Rb3TlCe2Se6 (C2/m) was studied in r²SCAN+rVV10, where its electron occupation of the 4p subshell per rubidium atom equals 6.0, its occupied Rb 4p band center relative to the valence band maximum equals -10.77 eV, its electron occupation of the 6s subshell per thallium atom equals 1.9, its occupied Tl 6s band center relative to the valence band maximum equals -3.76 eV, its electron occupation of the 6p subshell per thallium atom equals 1.1 and its electron occupation of the 5d subshell per cerium atom equals 2.1.

Within DD-RSH-CAM with spin-orbit coupling, TiSnO4 (Cmmm) is found to have a calculated smallest vertical gap relative to the band gap Eg, both from DD-RSH-CAM of 0.00 eV.

Within r²SCAN + spin-orbit coupling, holes in the valence band of ZnNaP (P4/nmm) (remark: The undoped crystal's own electrons and holes change the coefficient by 10 μV/K or more up to 10¹⁸ per cm³ at 900 K, and the second set's often at heavier doping and lower temperature too. Those values hang on the gap, and on giving electrons and holes the same relaxation time. r2SCAN usually makes a gap too narrow. HSE06 gives these bands a gap of 1.75 eV) is found to have a thermoelectric power at room temperature and a carrier density of 1e+18 cm⁻³ of 584 uV/K, a thermoelectric power at room temperature and a carrier density of 1e+19 cm⁻³ of 387 uV/K, a thermoelectric power at room temperature and a carrier density of 1e+20 cm⁻³ of 200 uV/K and a thermoelectric power at room temperature and a carrier density of 1e+21 cm⁻³ of 67 uV/K.

Mn3Li2F8 (R-3m) was studied in r²SCAN+U (remark: the magnetic order is undecided), where its maximum atomic magnetic moment μ_max equals 4.26 μB, its saturation magnetization equals 1.09 T and its lowest energy among non-FM spin configurations, referenced to FM equals 0.0 meV per magnetic atom.

amorphous Al0.87Ti0.13O1.57 was studied in r²SCAN+rVV10 (remark: a learned potential made the glass), where its electronic dielectric constant εel equals 3.13 and its static dielectric constant κ equals 10.4.

Within r2SCAN, ThPtAl4Ge2 (R-3m) is found to have a R at λ = 450 nm of 50 %, a R at λ = 550 nm of 52 %, a R at λ = 633 nm of 52 % and a R at λ = 650 nm of 51 %.

the MgAl2O4(110) (Fd-3m)/InGaP2(100) (P-4m2) [zincblende (110)] heterojunction, fit 2 was studied in r²SCAN+rVV10 with HSE06 band edges, where its valence band step from InGaP2 to MgAl2O4 equals -3.54 eV and its conduction band step from InGaP2 to MgAl2O4 equals 1.95 eV.

In2Li2SiS6 (Cc) was studied in r2SCAN (remark: signs depend on the cell's orientation), where its electro-optic coefficient r23 equals -0.45 pm/V, its electro-optic coefficient r62 equals -0.37 pm/V, its electro-optic coefficient r13 equals -0.25 pm/V and its electro-optic coefficient r21 equals 0.08 pm/V.

Within r2SCAN, Pd5CoFe2 (Pbam) is found to have a volume per atom of 14 Å3/atom.

Within r2SCAN, Nb10Si6B (P-31m) is found to have a R at λ = 450 nm of 49 %, a R at λ = 550 nm of 52 %, a R at λ = 633 nm of 56 % and a R at λ = 650 nm of 57 %.

LiNbO3(11-20) (R3c) on a Ba2ZrS4(101) (I4/mmm) substrate was studied in r²SCAN+rVV10, where its work of separation equals 1.06 J/m^2, its d_min (film–substrate) equals 2.03 Å and its interfacial dipole energy equals 1.11 eV.

Within r²SCAN+U+rVV10, CoSb2F8 (C2/m) is found to have a formation energy relative to the convex hull of 108 meV atom⁻¹, a mass per unit volume of 4.13 g/cc and a heat of formation with spin-orbit effects included of -2.332 eV/atom.

PdV3 (Cmmm) was studied in r2SCAN, where its magnetization M equals 0.0 μ_B/atom.

Sn2MnCuSe5 (Cmc21) was studied in r2SCAN, where its saturation magnetization equals 0.17 T and its spin polarization of the density of states at the Fermi level equals 54 %.

Within r²SCAN+rVV10, HgTl2I2Br2 (Ama2) is found to have a calculated min. direct gap (incl. SOC) of 2.50 eV.

Within r2SCAN, Mg35Se (Pm) is found to have a formation energy of 0.0 eV/atom.